Computed values

Crystal & Symmetry & Method & Occupation n_5d per Pm atom & Occupied Pm 5d band center relative to the Fermi level [eV] & Occupation n_2p per N atom & Occupied N 2p band center relative to the Fermi level [eV] \\
\hline
Ce3Nd4PmN8 & R-3m & r2SCAN meta-GGA & 1.5 & -2.71 & 4.0 & -2.67 \\